Task: estimate the r2SCAN+rVV10 result for F6 K4 Mg2 O6 Os1 Ta1 (space group P4/nmm).
Answer: unit cell volume (Z = 4) 986.4 Å³

Q: What does MACE-MPA-0 (machine-learned potential) give for Mo6 Nb1 (space group R-3m)?
A: The volume of the conventional unit cell (hexagonal axes, Z = 3) is 336.1 Å³ and the volume per atom is 16.01 Å³.

Task: estimate the PET-OMAD-S (machine-learned potential) result for B2 C4 Sc1 Zr3 (space group Amm2).
Answer: conventional cell volume 231.9 Å³ and number of formula units Z 2

Task: estimate the DFT-PBEsol result for RbNa2H3 (space group Immm).
Answer: unit cell volume (12 atoms) 214.0 Å³ and volume per atom 17.83 Å³